crystal; symmetry; theory; result
CaAg₆Si₂; P4/mmm, tetragonal; SCAN+rVV10; "unit cell volume 161.0 Å³; number of formula units Z 1"
Cd₂AsBr; I4̄2d, tetragonal; HSE06; "unit cell volume 508.8 Å³; number of atoms in the cell 16"
SnAuAgIn; I-4m2; AM05; unit cell volume (8 atoms) 162.3 Å³
Ca2Si; Fm-3m; SevenNet-l3i5 (machine-learned potential); "unit-cell volume 368.7 Å³; number of formula units Z 4"